## TaBe2B2 [I4/mmm, #139]
PBEsol, harmonic results
ratio of upper to lower edge frequency of the lowest phonon band gap (PBEsol, 1 if no gap): 2.03
PBEsol zero-point energy: 89.2 meV atom⁻¹
harmonic lattice entropy at 298 K from PBEsol phonons: 63.5 J/(mol K)